Calculated properties

With r2SCAN, we obtain for Pb3Ge3Si2 (space group Pmm2) a cell volume V of 228.2 Å³ and a number of formula units Z of 1. Calculations on C (space group Fd-3m) with GFN1-xTB (tight binding) yield a cell volume V (8 atoms) of 44.53 Å³. Calculations on CdNa2Se4Si (space group #121) with PET-MAD-S 1.6 (machine-learned potential) yield a volume of the conventional unit cell (16 atoms) of 380.7 Å³. Calculations on Ca4BiSbO (space group Cmcm) with SevenNet-0 (machine-learned potential) yield a cell volume V of 743.9 Å³ and a number of atoms in the cell of 28. With PBEsol, we obtain for AlAs3Mn2 (space group #187) a unit-cell volume of 99.13 Å³ and a number of atoms in the cell of 6. With PBEsol, we obtain for Re2Si2V (space group #139) a volume of the unit cell (Z = 2) of 131.4 Å³. Calculations on MoS4Sn (space group #187) with r2SCAN+rVV10 yield a cell volume of 121.1 Å³, a number of formula units Z of 1 and a volume per atom of 20.18 Å³. With r2SCAN, we obtain for CrInMnS4 (space group #74) a volume of the conventional unit cell of 567.0 Å³, a number of formula units Z of 4 and a volume per atom of 20.25 Å³. Calculations on Al4O7Sr (space group #15) with r2SCAN+rVV10 yield a unit cell volume of 623.5 Å³ and a number of atoms in the cell of 48. With rVV10, we obtain for permingeatite (Cu3SbSe4) a volume of the conventional unit cell (Z = 2) of 382.7 Å³ and a volume per atom of 23.92 Å³. With r2SCAN+rVV10, we obtain for NaSb (space group P21/c) a conventional cell volume (16 atoms) of 466.7 Å³ and a volume per atom of 29.17 Å³. Calculations on Cu3NaRu2S6 (space group #12) with WC yield a volume of the unit cell of 458.5 Å³ and a number of formula units Z of 2. Calculations on filled skutterudite CeFe4Sb12 with r2SCAN yield a unit cell volume (34 atoms) of 762.6 Å³ and a volume per atom of 22.43 Å³. With PBE, we obtain for Cd2HgTe3 (space group #44) a unit cell volume (Z = 2) of 437.5 Å³. With PBEsol, we obtain for AgGaSTe (space group #24) a unit cell volume of 399.5 Å³, a number of atoms in the cell of 16 and a volume per atom of 24.97 Å³. Calculations on InS4Sc8 (space group #87) with PBEsol yield a unit-cell volume (26 atoms) of 520.0 Å³ and a volume per atom of 20.00 Å³. With r2SCAN, we obtain for Nb4Rh (space group #69) a unit cell volume (Z = 4) of 342.4 Å³. Calculations on Ni8Zr7Ti (space group I4/mmm) with PBEsol yield a unit-cell volume of 498.5 Å³ and a number of formula units Z of 2. Calculations on LaY2MgO (space group P4/mmm) with r2SCAN yield a volume of the unit cell (Z = 1) of 120.3 Å³. With r2SCAN, we obtain for Al2Ru (space group #139) a volume of the unit cell (6 atoms) of 82.23 Å³. With r2SCAN+D3(BJ), we obtain for HfS2Te2Zr (space group #10) a unit-cell volume of 161.4 Å³ and a number of formula units Z of 1. Calculations on Ni3Sc7Zn2 (space group #12) with r2SCAN yield a conventional cell volume of 858.2 Å³ and a number of formula units Z of 4. With HSE06, we obtain for Ca6HfO8 (space group Cmmm) a cell volume V (30 atoms) of 429.6 Å³. With r2SCAN, we obtain for B3CoHf3 (space group #63) a unit-cell volume of 344.4 Å³, a number of formula units Z of 4 and a volume per atom of 12.30 Å³. Calculations on spinel CdCr2Se4 (space group Fd-3m) with HSE06 yield a unit cell volume of 1263 Å³, a number of formula units Z of 8 and a volume per atom of 22.56 Å³. With SevenNet-0+D3(BJ) (machine-learned potential), we obtain for CaS2C2O6F6 (space group R-3) a cell volume V (hexagonal axes) of 787.8 Å³ and a number of formula units Z of 3. Calculations on RhRu2 (space group #164) with PBE yield a cell volume of 41.87 Å³ and a number of atoms in the cell of 3. Calculations on Mg13Ni10O24 (space group P-1) with r2SCAN+U yield a unit-cell volume (47 atoms) of 439.4 Å³. Calculations on PtPdNi2Si4 (space group Pm) with MACE-MPA-0 (machine-learned potential) yield a unit cell volume of 108.5 Å³ and a number of formula units Z of 1. Calculations on MoS2Se2Sn (space group #156) with optB88-vdW yield a volume of the unit cell of 133.6 Å³ and a number of formula units Z of 1. Calculations on high quartz (O2Si) with WC yield a conventional cell volume of 124.9 Å³ and a number of atoms in the cell of 9. With PBE, we obtain for S2SeZn3 (space group #44) a unit cell volume of 255.3 Å³ and a number of atoms in the cell of 12.